Computed values

r2SCAN run on Cs2ZnAlAs2I (I-4m2) finished: total magnetic moment per atom = 0.00 μB per atom
rMS-RPBEl run on FePt2Ni (P4/mmm), +1.5% biaxial strain parallel to (001) finished: total magnetic moment per atom = 1.27 μB per atom
r2SCAN+rVV10 run on Rb4OsN3 (P-1) finished: total magnetic moment per atom = 0.00 μB per atom
SCAN run on Ba3FeSb2O6 (P-3m1) finished: total magnetic moment per atom = 0.36 μB per atom